Compound  Space group  Case  Method  Remark  Result  experimental value
yttrium gallium garnet (Y3Ga5O12)  -  using the r²SCAN-relaxed structure  G₀W₀@r2SCAN  -  calculated smallest direct gap 6.04 eV  band gap 6.6 eV (garnet, 298 K)
orthorhombic Ru5Si3(010) grown on cubic TiN(100)  -  -  r2SCAN+rVV10  -  work of separation 2.41 J/m^2; shortest nearest-neighbour distance across the interface 1.91 angstrom; Φ(Ru5Si3) − Φ(TiN) 1.77 eV  -
TaMnNi2  P4/mmm  -  r2SCAN  -  magnetic moment per atom 0.47 Bohr magnetons per atom  -
Ir2SnGe  Pmmn  -  r2SCAN  -  average QTAIM atomic volume of Ir 20.1 Å3; average QTAIM atomic volume of Sn 17.3 Å3; average QTAIM atomic volume of Ge 12.6 Å3  -
InMoO4F  C2/m  -  r2SCAN  -  calculated Eg^dir 4.493 eV  -
Bi4SeS2  R-3m  -  r2SCAN+rVV10  -  ratio of absorption cross-section to particle volume for a small sphere suspended in water at wavelengths of 400 to 700 nm 7.5 μm²/μm³; ratio of absorption cross-section to particle volume for a small sphere suspended in water at wavelengths of 700 to 1350 nm 4.5 μm²/μm³  -
Rb2MgZn2S4  C2/m  -  r2SCAN + SOC  -  spin-orbit-induced spin splitting in the valence band 0.00 meV; valence-band linear Rashba/Dresselhaus spin-splitting coefficient 0.00 eV Å; spin-splitting energy ΔE (CB) 0.00 meV; k-linear conduction-band spin-splitting coefficient 0.00 eV Å  -
MnHf4(PO4)6  R-3  -  r2SCAN+U  -  n(O 2p) per atom summed over filled states 5.0; DOS-weighted average of E − E_VBM over occupied O 2p states -2.81 eV  -
lutetium tantalate  I4_1/a  interstitial H atom, optimal growth conditions for forming the defect  r2SCAN with HSE06 band edges  -  formation energy in the +1 charge state with the Fermi level at the valence band maximum -1.72 eV; formation energy in the -1 charge state with the Fermi level at the valence band maximum 6.33 eV  -
Y3CuSiS7  P63  Y vacancy, in the growth that favours it most  r2SCAN with HSE06 band edges  further charges may be stable  formation energy in the +3 charge state with the Fermi level at the valence band maximum 1.75 eV; formation energy in the +1 charge state with the Fermi level at the valence band maximum 1.96 eV; formation energy in the 0 charge state with the Fermi level at the valence band maximum 3.23 eV; formation energy in the -1 charge state with the Fermi level at the valence band maximum 3.29 eV; formation energy in the -2 charge state with the Fermi level at the valence band maximum 3.94 eV; formation energy in the -3 charge state with the Fermi level at the valence band maximum 5.29 eV  -
Ag2In2TeSe3  C2  Te vacancy, optimal growth conditions for forming the defect  r2SCAN+rVV10 with HSE06 band edges  further charges may be stable  formation energy in the +2 charge state with the Fermi level at the valence band maximum 1.41 eV; formation energy in the 0 charge state with the Fermi level at the valence band maximum 1.71 eV; formation energy in the -1 charge state with the Fermi level at the valence band maximum 2.60 eV; formation energy in the -2 charge state with the Fermi level at the valence band maximum 3.80 eV  -
Ta5Mn  Cmmm  -  r2SCAN  -  Ta 5d contribution to N(EF) in states per eV per Ta atom 0.79; Mn 3d contribution to N(EF) in states per eV per Mn atom 0.85  -
Cu2TiO5  P-1  -  r2SCAN  -  mass per unit volume 4.71 g/cm³; formation energy with respect to competing phases 60 meV per atom; cohesive energy per atom 4.91 eV/atom; DOS at the Fermi level 0.18 per eV per atom  -
Hf2ZnGe2  C2/m  -  r2SCAN  -  V/N 17.3 Å³/atom  -
Ni2Ge3O8(1 0 0)  C2/m  t_film = 14.1 Å  r2SCAN+rVV10  doubtful: it includes the strain energy of another functional's geometry  γ_surf 0.83 J/m^2  -
Cd3HgS2Te2  P3m1  uniaxial strain ∥ [0001]: +2%, transverse dimensions constant  HSE06  doubtful: the gap is so narrow that the bands may be crossed or inverted  calculated Eg^dir 0.129 eV  -
BaSrMgAl  F-43m  -  r2SCAN  -  Ba 5d contribution to N(EF) in states per eV per Ba atom 0.79; Sr 4d contribution to N(EF) in states per eV per Sr atom 0.67; Al 3p contribution to N(EF) in states per eV per Al atom 1.76  -
CaAl2Se4  Cccm  -  r2SCAN  -  band gap Eg neglecting spin-orbit coupling (r2SCAN) 3.50 eV  -
Ba2FeUO6  Fm-3m  T/K = 300  r2SCAN+U  -  median mean free path of heat carriers 8.0 nm; median heat-carrier speed 2.9 km s⁻¹; median relaxation time of heat-carrying phonons 5.0 ps  -
Ag2AlInO4  C2/m  -  LDA  -  me* 0.41 m_e  -
cubic BN(111)B/rhombohedral Ca2AsI(0001) heterointerface  -  -  r2SCAN+rVV10 with HSE06 band edges  -  valence band offset Ev(BN) − Ev(Ca2AsI) -0.20 eV; conduction band offset Ec(BN) − Ec(Ca2AsI) 3.48 eV  -
Cu2HgSiTe2Se2  Fmm2  -  r2SCAN+rVV10  -  hole effective mass along [100] 0.47 m_e; effective mass of holes in the c direction 0.73 m_e; hole effective mass along the b axis 1.7 m_e  -
zinc gallium telluride  I-42m  T/K = 300  r2SCAN+rVV10  -  phonon thermal conductivity in the a direction inside one 100 nm grain 4.1 W/(m K); lattice thermal conductivity along the b axis within a single 100 nm grain 4.1 W/(m K); c-axis lattice thermal conductivity of a single 100 nm grain 2.7 W/(m K)  -
Lu2GaSi2  P4/mbm  -  r2SCAN  -  heat of formation -0.68 eV/atom  -